| compound | space group | functional | theoretical density [g/cm3] | formation energy with respect to competing phases [meV/atom] | atomization energy per atom [eV atom⁻¹] | electronic DOS g(E_F) [per eV per atom] |
|---|---|---|---|---|---|---|
| Rh₈Mg₅As₃ | Pm3̄m | r²SCAN | 8.54 | 93 | 4.31 | 0.70 |